When CaCu5Al7 (Imm2) is calculated with r2SCAN, the CIE 1976 lightness is 83, the CIELAB a* is 0.00, the CIE b* is -3 and the C* is 3.

We ran r²SCAN+rVV10 on PrAuSb2 (P4/nmm) and found that its CIE 1976 lightness is 79, its CIELAB a* is -1, its CIE b* is -1 and its C* is 1.

We ran r2SCAN on MnNi9Zn2 (P4/mmm) and found that its CIE 1976 lightness is 83, its CIELAB a* is 1, its CIE b* is 4 and its C* is 4.

When CuInTiSe3 (Cmcm) is calculated with r2SCAN, the CIE 1976 lightness is 71, the CIELAB a* is 0.00, the CIE b* is 8 and the C* is 8.

When VFe2Ni (P4/mmm) is calculated with r2SCAN, the CIE 1976 lightness is 84, the CIELAB a* is -2, the CIE b* is 3 and the C* is 3.

When Ba3WN3 (P63/m) is calculated with r²SCAN+rVV10, the CIE 1976 lightness is 54, the CIELAB a* is -2, the CIE b* is -9 and the C* is 9.

We ran r2SCAN on Cu2Zn2Ga (C2/m) and found that its CIE 1976 lightness is 89, its CIELAB a* is 0.00, its CIE b* is 2 and its C* is 2.

When Y4PTeSe2 (P2/m) is calculated with r²SCAN+rVV10, the CIE 1976 lightness is 55, the CIELAB a* is 24, the CIE b* is 7 and the C* is 25.

When Ti3Pd2Si3 (Cmcm) is calculated with r2SCAN, the CIE 1976 lightness is 76, the CIELAB a* is 0.00, the CIE b* is 3 and the C* is 3.

When NiCu3 (I4/mmm) is calculated with r2SCAN, the CIE 1976 lightness is 84, the CIELAB a* is -1, the CIE b* is 4 and the C* is 5.

We ran r2SCAN on Zr3Ag5 (P4/mmm) and found that its CIE 1976 lightness is 86, its CIELAB a* is 0.00, its CIE b* is 6 and its C* is 6.

We ran r2SCAN on Sr2MgAu4Zn3 (P-4m2) and found that its CIE 1976 lightness is 89, its CIELAB a* is -2, its CIE b* is 3 and its C* is 4.

When TlCu2Te2 (I4/mmm) is calculated with r2SCAN, the CIE 1976 lightness is 66, the CIELAB a* is -3, the CIE b* is -11 and the C* is 12.

When Nb2Pd8Pt (C2/m) is calculated with r2SCAN, the CIE 1976 lightness is 83, the CIELAB a* is 0.00, the CIE b* is -2 and the C* is 2.

When La2Rh (Pnma) is calculated with r2SCAN, the CIE 1976 lightness is 77, the CIELAB a* is 0.00, the CIE b* is 2 and the C* is 2.

When TaPd3Zn2 (P4/mmm) is calculated with r2SCAN, the CIE 1976 lightness is 80, the CIELAB a* is 1, the CIE b* is 8 and the C* is 8.